Simulation summary

When tetragonal VGaAl in I4/mmm is calculated with r2SCAN, the volume-normalized absorption cross section of a small nanosphere in water (400–700 nm) is 9.9 μm²/μm³ and the volume-normalized absorption cross section of a small nanosphere in water (700–1350 nm) is 5.8 μm²/μm³.